DFT results

florenskyite (TiFeP) | r2SCAN meta-GGA | shear modulus: 111 GPa | Young's modulus: 273 GPa | Poisson ratio: 0.23 | density: 5.93 g/cm³ | hydrostatic bulk modulus: 167 GPa | universal anisotropy index: 0.28
Co3Ir (#59) | r2SCAN meta-GGA | shear modulus: 90.9 GPa | Young's modulus: 242 GPa | Poisson ratio: 0.33 | density: 13 g/cm³ | hydrostatic bulk modulus: 242 GPa | universal anisotropy index: 0.31
Cs3VO(CO3)(O2)2 (#8) | r2SCAN meta-GGA | shear modulus: 9.1 GPa | Young's modulus: 24.5 GPa | Poisson ratio: 0.34 | density: 3.97 g/cm³ | hydrostatic bulk modulus: 25.4 GPa | universal anisotropy index: 0.55
MoTe2O7 (#14) | r2SCAN meta-GGA | shear modulus: 23 GPa | Young's modulus: 55 GPa
BaAg(SeO4)2 (#2) | r2SCAN meta-GGA | shear modulus: 21.1 GPa | Young's modulus: 54.9 GPa | Poisson ratio: 0.30 | density: 4.99 g/cm³ | hydrostatic bulk modulus: 43.0 GPa | universal anisotropy index: 1.9
C5H12CuIN2S (#2) | r²SCAN+rVV10 | shear modulus: 8.0 GPa | Young's modulus: 20.4 GPa | Poisson ratio: 0.28 | density: 2.24 g/cm³ | hydrostatic bulk modulus: 14.5 GPa | universal anisotropy index: 1.1
Li4PbBi3 (I4/mmm) | DFT (PBEsol) | shear modulus: 14 GPa | Young's modulus: 38 GPa
Mg6RhPt5 (#65) | r2SCAN meta-GGA | shear modulus: 44.6 GPa | Young's modulus: 120 GPa | Poisson ratio: 0.35 | density: 11.1 g/cm³ | hydrostatic bulk modulus: 128 GPa | universal anisotropy index: 8.5